When CaP2S6 (space group C2/c, no. 15) is calculated with DFT (r2SCAN), the 11 component of the elastic stiffness tensor in Voigt notation is 51.7 GPa, the 12 component of the elastic stiffness tensor in Voigt notation is 15.0 GPa, the 13 component of the elastic stiffness tensor in Voigt notation is 5.0 GPa, the 22 component of the elastic stiffness tensor in Voigt notation is 40.2 GPa, the 23 component of the elastic stiffness tensor in Voigt notation is 21.1 GPa and the 33 component of the elastic stiffness tensor in Voigt notation is 57.2 GPa.
When BaMn(SeO4)2 (space group R-3, no. 148) is calculated with r2SCAN+U, the 15 component of the elastic stiffness tensor in Voigt notation is 0.1 GPa.
We ran r2SCAN+rVV10 on C10H30N4NiO6 (space group P-1, no. 2) and found that its 44 component of the elastic stiffness tensor in Voigt notation is 6.6 GPa, its 55 component of the elastic stiffness tensor in Voigt notation is 3.6 GPa, its 66 component of the elastic stiffness tensor in Voigt notation is 5.1 GPa, its 14 component of the elastic stiffness tensor in Voigt notation is 1.3 GPa, its 15 component of the elastic stiffness tensor in Voigt notation is 1.8 GPa and its 16 component of the elastic stiffness tensor in Voigt notation is -2.4 GPa.
We ran DFT (r2SCAN) on Ni3AlSi (space group C2/m, no. 12) and found that its 11 component of the elastic stiffness tensor in Voigt notation is 335 GPa, its 12 component of the elastic stiffness tensor in Voigt notation is 128 GPa, its 13 component of the elastic stiffness tensor in Voigt notation is 132 GPa, its 22 component of the elastic stiffness tensor in Voigt notation is 338 GPa, its 23 component of the elastic stiffness tensor in Voigt notation is 154 GPa and its 33 component of the elastic stiffness tensor in Voigt notation is 308 GPa.
We ran DFT (r2SCAN) on SrCa12Ag6 (space group Im-3) and found that its 11 component of the elastic stiffness tensor in Voigt notation is 37.5 GPa, its 12 component of the elastic stiffness tensor in Voigt notation is 15.5 GPa and its 44 component of the elastic stiffness tensor in Voigt notation is 6.0 GPa.
We ran DFT (r2SCAN) on PdAuF6 (space group P-1, no. 2) and found that its 44 component of the elastic stiffness tensor in Voigt notation is 21.4 GPa, its 55 component of the elastic stiffness tensor in Voigt notation is 24.9 GPa, its 66 component of the elastic stiffness tensor in Voigt notation is 19.2 GPa, its 14 component of the elastic stiffness tensor in Voigt notation is -9.8 GPa, its 15 component of the elastic stiffness tensor in Voigt notation is 8.5 GPa and its 16 component of the elastic stiffness tensor in Voigt notation is -3.3 GPa.
We ran DFT (r2SCAN) on Ti4Co (space group I4/m, no. 87) and found that its 11 component of the elastic stiffness tensor in Voigt notation is 180 GPa, its 12 component of the elastic stiffness tensor in Voigt notation is 96.3 GPa, its 13 component of the elastic stiffness tensor in Voigt notation is 83.2 GPa, its 33 component of the elastic stiffness tensor in Voigt notation is 218 GPa, its 44 component of the elastic stiffness tensor in Voigt notation is 55.1 GPa and its 66 component of the elastic stiffness tensor in Voigt notation is 61.0 GPa.
When NbAuZn (space group P4/nmm, no. 129) is calculated with DFT (r2SCAN), the 11 component of the elastic stiffness tensor in Voigt notation is 218 GPa, the 12 component of the elastic stiffness tensor in Voigt notation is 123 GPa, the 13 component of the elastic stiffness tensor in Voigt notation is 118 GPa, the 33 component of the elastic stiffness tensor in Voigt notation is 200 GPa, the 44 component of the elastic stiffness tensor in Voigt notation is 56.3 GPa and the 66 component of the elastic stiffness tensor in Voigt notation is 18.4 GPa.
When La2Pd2O7 (space group Fd-3m, no. 227) is calculated with DFT (r2SCAN), the 11 component of the elastic stiffness tensor in Voigt notation is 259 GPa, the 12 component of the elastic stiffness tensor in Voigt notation is 137 GPa and the 44 component of the elastic stiffness tensor in Voigt notation is 91.3 GPa.
When AgIn3Sn2S8 (space group R3m, no. 160) is calculated with DFT (r2SCAN), the 11 component of the elastic stiffness tensor in Voigt notation is 86.7 GPa, the 12 component of the elastic stiffness tensor in Voigt notation is 66.2 GPa, the 13 component of the elastic stiffness tensor in Voigt notation is 38.0 GPa, the 33 component of the elastic stiffness tensor in Voigt notation is 65.6 GPa, the 44 component of the elastic stiffness tensor in Voigt notation is 17.4 GPa and the 14 component of the elastic stiffness tensor in Voigt notation is 10.4 GPa.
When HfCuSn2 (space group P4/nmm, no. 129) is calculated with DFT (r2SCAN), the 11 component of the elastic stiffness tensor in Voigt notation is 162 GPa, the 12 component of the elastic stiffness tensor in Voigt notation is 81.8 GPa, the 13 component of the elastic stiffness tensor in Voigt notation is 80.5 GPa, the 33 component of the elastic stiffness tensor in Voigt notation is 142 GPa, the 44 component of the elastic stiffness tensor in Voigt notation is 40.2 GPa and the 66 component of the elastic stiffness tensor in Voigt notation is 64.5 GPa.
When Mg5MnPt6 (space group Immm, no. 71) is calculated with DFT (r2SCAN), the 44 component of the elastic stiffness tensor in Voigt notation is 89.0 GPa, the 55 component of the elastic stiffness tensor in Voigt notation is 87.3 GPa and the 66 component of the elastic stiffness tensor in Voigt notation is 88.7 GPa.
We ran DFT (r2SCAN) on MgRuAs (space group Pnma) and found that its 44 component of the elastic stiffness tensor in Voigt notation is 40.2 GPa, its 55 component of the elastic stiffness tensor in Voigt notation is 65.2 GPa and its 66 component of the elastic stiffness tensor in Voigt notation is 40.7 GPa.
When Ba2SnSb2 (space group Cmc21, no. 36) is calculated with r2SCAN+rVV10, the 11 component of the elastic stiffness tensor in Voigt notation is 61.1 GPa, the 12 component of the elastic stiffness tensor in Voigt notation is 27.7 GPa, the 13 component of the elastic stiffness tensor in Voigt notation is 15.5 GPa, the 22 component of the elastic stiffness tensor in Voigt notation is 55.2 GPa, the 23 component of the elastic stiffness tensor in Voigt notation is 17.6 GPa and the 33 component of the elastic stiffness tensor in Voigt notation is 51.0 GPa.
We ran DFT (r2SCAN) on TiRuPtAl (space group I-4m2, no. 119) and found that its 11 component of the elastic stiffness tensor in Voigt notation is 340 GPa, its 12 component of the elastic stiffness tensor in Voigt notation is 178 GPa, its 13 component of the elastic stiffness tensor in Voigt notation is 158 GPa, its 33 component of the elastic stiffness tensor in Voigt notation is 346 GPa, its 44 component of the elastic stiffness tensor in Voigt notation is 111 GPa and its 66 component of the elastic stiffness tensor in Voigt notation is 173 GPa.
We ran DFT (r2SCAN) on SrMgZn3 (space group P42/mmc, no. 131) and found that its 11 component of the elastic stiffness tensor in Voigt notation is 54.4 GPa, its 12 component of the elastic stiffness tensor in Voigt notation is 40.4 GPa, its 13 component of the elastic stiffness tensor in Voigt notation is 42.4 GPa, its 33 component of the elastic stiffness tensor in Voigt notation is 61.8 GPa, its 44 component of the elastic stiffness tensor in Voigt notation is 35.2 GPa and its 66 component of the elastic stiffness tensor in Voigt notation is 27.9 GPa.
We ran DFT (r2SCAN) on Ca2MgAu2In3 (space group Cm, no. 8) and found that its 44 component of the elastic stiffness tensor in Voigt notation is 50.7 GPa, its 55 component of the elastic stiffness tensor in Voigt notation is 33.1 GPa, its 66 component of the elastic stiffness tensor in Voigt notation is 28.5 GPa, its 15 component of the elastic stiffness tensor in Voigt notation is 1.2 GPa, its 25 component of the elastic stiffness tensor in Voigt notation is 3.6 GPa and its 35 component of the elastic stiffness tensor in Voigt notation is 0.4 GPa.
We ran DFT (r2SCAN) on BaNi4Sn12 (space group Im-3, no. 204) and found that its 11 component of the elastic stiffness tensor in Voigt notation is 138 GPa, its 12 component of the elastic stiffness tensor in Voigt notation is 40.3 GPa and its 44 component of the elastic stiffness tensor in Voigt notation is 16.3 GPa.
We ran DFT (r2SCAN) on NiFeS4 (space group P21/c, no. 14) and found that its 44 component of the elastic stiffness tensor in Voigt notation is 92.0 GPa, its 55 component of the elastic stiffness tensor in Voigt notation is 87.5 GPa, its 66 component of the elastic stiffness tensor in Voigt notation is 88.0 GPa, its 15 component of the elastic stiffness tensor in Voigt notation is -3.6 GPa, its 25 component of the elastic stiffness tensor in Voigt notation is 0.7 GPa and its 35 component of the elastic stiffness tensor in Voigt notation is -0.9 GPa.
We ran DFT (r2SCAN) on Ag2Au3Zn3 (space group Immm, no. 71) and found that its 44 component of the elastic stiffness tensor in Voigt notation is 14.2 GPa, its 55 component of the elastic stiffness tensor in Voigt notation is 45.7 GPa and its 66 component of the elastic stiffness tensor in Voigt notation is 53.1 GPa.
When NH4VO2(SO4)·3H2O (space group P21, no. 4) is calculated with r2SCAN+rVV10, the 46 component of the elastic stiffness tensor in Voigt notation is -1.9 GPa.
We ran DFT (r2SCAN) on SrSeO4 (space group P21/c) and found that its 11 component of the elastic stiffness tensor in Voigt notation is 126 GPa, its 12 component of the elastic stiffness tensor in Voigt notation is 30.7 GPa, its 13 component of the elastic stiffness tensor in Voigt notation is 33.9 GPa, its 22 component of the elastic stiffness tensor in Voigt notation is 118 GPa, its 23 component of the elastic stiffness tensor in Voigt notation is 37.2 GPa and its 33 component of the elastic stiffness tensor in Voigt notation is 107 GPa.
We ran r2SCAN+rVV10 on VOF3 (space group P21/c) and found that its 44 component of the elastic stiffness tensor in Voigt notation is 19.1 GPa, its 55 component of the elastic stiffness tensor in Voigt notation is 20.6 GPa, its 66 component of the elastic stiffness tensor in Voigt notation is 13.1 GPa, its 15 component of the elastic stiffness tensor in Voigt notation is 1.1 GPa, its 25 component of the elastic stiffness tensor in Voigt notation is -1.2 GPa and its 35 component of the elastic stiffness tensor in Voigt notation is -9.7 GPa.
We ran DFT (r2SCAN) on SrRh2O4 (space group Pmmn, no. 59) and found that its 11 component of the elastic stiffness tensor in Voigt notation is 240 GPa, its 12 component of the elastic stiffness tensor in Voigt notation is 76.3 GPa, its 13 component of the elastic stiffness tensor in Voigt notation is 108 GPa, its 22 component of the elastic stiffness tensor in Voigt notation is 210 GPa, its 23 component of the elastic stiffness tensor in Voigt notation is 82.2 GPa and its 33 component of the elastic stiffness tensor in Voigt notation is 248 GPa.
We ran DFT (r2SCAN) on Mg5Rh3 (space group I4/mmm, no. 139) and found that its 11 component of the elastic stiffness tensor in Voigt notation is 186 GPa, its 12 component of the elastic stiffness tensor in Voigt notation is 41.4 GPa, its 13 component of the elastic stiffness tensor in Voigt notation is 75.0 GPa, its 33 component of the elastic stiffness tensor in Voigt notation is 124 GPa, its 44 component of the elastic stiffness tensor in Voigt notation is 66.9 GPa and its 66 component of the elastic stiffness tensor in Voigt notation is 35.3 GPa.
We ran DFT (r2SCAN) on NaSr2IO6 (space group P21/c, no. 14) and found that its 11 component of the elastic stiffness tensor in Voigt notation is 149 GPa, its 12 component of the elastic stiffness tensor in Voigt notation is 58.8 GPa, its 13 component of the elastic stiffness tensor in Voigt notation is 56.9 GPa, its 22 component of the elastic stiffness tensor in Voigt notation is 110 GPa, its 23 component of the elastic stiffness tensor in Voigt notation is 42.9 GPa and its 33 component of the elastic stiffness tensor in Voigt notation is 158 GPa.
We ran DFT (r2SCAN) on orthorhombic KMgCl3 and found that its 44 component of the elastic stiffness tensor in Voigt notation is 20.1 GPa, its 55 component of the elastic stiffness tensor in Voigt notation is 16.7 GPa and its 66 component of the elastic stiffness tensor in Voigt notation is 22.0 GPa.
When Mn5Cr(PO4)6 (space group P1) is calculated with r2SCAN+U, the 24 component of the elastic stiffness tensor in Voigt notation is 0.3 GPa, the 25 component of the elastic stiffness tensor in Voigt notation is 2.4 GPa, the 26 component of the elastic stiffness tensor in Voigt notation is 12.2 GPa, the 34 component of the elastic stiffness tensor in Voigt notation is 6.2 GPa, the 35 component of the elastic stiffness tensor in Voigt notation is 6.5 GPa and the 36 component of the elastic stiffness tensor in Voigt notation is -0.1 GPa.
We ran r2SCAN+U on spinel CoRh2O4 and found that its 11 component of the elastic stiffness tensor in Voigt notation is 272 GPa, its 12 component of the elastic stiffness tensor in Voigt notation is 166 GPa and its 44 component of the elastic stiffness tensor in Voigt notation is 67.8 GPa.
We ran DFT (r2SCAN) on Sr2Co2Ge2N (space group C2/m) and found that its 46 component of the elastic stiffness tensor in Voigt notation is 7.4 GPa.
We ran DFT (r2SCAN) on BaB12H12 (space group P31c, no. 159) and found that its 11 component of the elastic stiffness tensor in Voigt notation is 29.7 GPa, its 12 component of the elastic stiffness tensor in Voigt notation is 13.8 GPa, its 13 component of the elastic stiffness tensor in Voigt notation is 11.2 GPa, its 33 component of the elastic stiffness tensor in Voigt notation is 33.6 GPa, its 44 component of the elastic stiffness tensor in Voigt notation is 9.1 GPa and its 15 component of the elastic stiffness tensor in Voigt notation is -0.5 GPa.
When Y6GaSe3S2 (space group C2/m, no. 12) is calculated with DFT (r2SCAN), the 11 component of the elastic stiffness tensor in Voigt notation is 143 GPa, the 12 component of the elastic stiffness tensor in Voigt notation is 40.1 GPa, the 13 component of the elastic stiffness tensor in Voigt notation is 55.8 GPa, the 22 component of the elastic stiffness tensor in Voigt notation is 142 GPa, the 23 component of the elastic stiffness tensor in Voigt notation is 55.9 GPa and the 33 component of the elastic stiffness tensor in Voigt notation is 127 GPa.